## C15 Fe2Y (Fd-3m)
r2SCAN results
net moment per formula unit: 3.70 μB

## LaLi2Si2Zn2 (R-3m)
r2SCAN results
net moment per formula unit: 0.00 μB

## S8Sc4Ti (R-3m)
r2SCAN results
net moment per formula unit: 0.00 μB

## Cr3Cs2KTe6 (C2/m)
WC results
remark: another spin order may be lower
net moment per formula unit: 9.0 μB

## Mn2Au5Si (Pbam)
HISS results
remark: another spin order may be lower
net moment per formula unit: 9.50 μB

## IrLa2Si3 (P6/mmm)
r2SCAN results
net moment per formula unit: 0.00 μB

## CCaO3 (P21/m)
PBE results
net moment per formula unit: 0.00 μB

## CSiSnTi (R3m)
PBEsol results
remark: another spin order may be lower
net moment per formula unit: 0.52 μB

## MnO5Sr4 (P21/m)
r2SCAN+U results
net moment per formula unit: 0.00 μB

## MnTe (P63/mmc)
LDA results
remark: not the ground state
net moment per formula unit: 3.39 μB

## AgCdZr2 (Fm-3m)
PBE results
net moment per formula unit: 0.5 μB

## In3MoO7 (P21)
r2SCAN+U results
remark: the magnetic order is undecided
net moment per formula unit: 1.00 μB

## MoO8V2 (C2/m)
r2SCAN results
net moment per formula unit: 0.00 μB

## AsCoO4Tl (C2/c)
r2SCAN results
net moment per formula unit: 0.00 μB

## Ta6C2N (P-31m)
r2SCAN results
net moment per formula unit: 0.00 μB

## Nb6Ni16Si7 (Fm-3m)
r2SCAN results
net moment per formula unit: 0.00 μB